At the r2SCAN+rVV10 level, CrB2O3F2 (Cmc21) shows a magnetic moment of 0.00 μB/atom.